Q: What does HSE06+SOC give for the Ge/GaAs0.1875P0.4375Sb0.375 heterojunction, pseudomorphic on Ge(110) (remark: this method failed a lab check: barrier for electrons)?
A: The conduction band offset of GaAs0.1875P0.4375Sb0.375 with respect to Ge is 0.267 eV.

Q: What does DFT-r2SCAN give for Ti4GaN2 (titanium gallium nitride) in P6_3/mmc, #194?
A: The calculated E_gap is 0.0 eV.

Q: What does r2SCAN+SOC give for Tl2Cu2ZrS4 (thallium copper zirconium sulfide) in C2/m, #12?
A: The magnitude of the valence-band spin splitting is 0.00 meV, the linear-in-k valence-band spin-splitting parameter is 0.00 eV Å, the spin-orbit-induced spin splitting in the conduction band is 0.00 meV and the linear spin-splitting coefficient of the conduction band is 0.00 eV Å.

Q: What does DFT-r2SCAN give for the Li-Gd-Pd-Sn compound LiGdPdSn in F-43m, #216?
A: The density-of-states mass of conduction electrons is 3.4 mₑ, the conduction band effective density of states Nc at 300 K is 1.6e+20 cm⁻³, the energy offset of the next same-spin conduction band is 0.94 eV, the hole mass is 0.27 mₑ, the density of states effective mass of holes is 1.2 mₑ and the NV (300 K) is 3.1e+19 cm⁻³.

Task: estimate the DFT-PBEsol result for NiPdSi2 in Pmc21.
Answer: bulk modulus 179 GPa

Q: What does DFT-HSE06 give for BaZnBiF (barium zinc bismuth fluoride) in P4/nmm, #129?
A: The calculated E_gap is 0.0 eV.

Task: estimate the r2SCAN+rVV10 result for a Cr(111) [Im-3m]/Bi2O3(10-1) [P2_1/c] junction.
Answer: shortest nearest-neighbour distance across the interface 1.87 Å and interface dipole barrier 0.70 eV

Task: estimate the the study of a defect in DD-RSH-CAM (with r2SCAN+rVV10's lattice and size correction) result for a Cl-site vacancy (VCl) in zinc chloride in P-3m1, #164.
Answer: donor ionization energy of the anion vacancy relative to the conduction band edge from DD-RSH-CAM 2.46 eV, defect acceptor ionization energy EA − EV from DD-RSH-CAM 5.15 eV and min(ET − EV, EC − ET) for the deepest defect level in DD-RSH-CAM 2.46 eV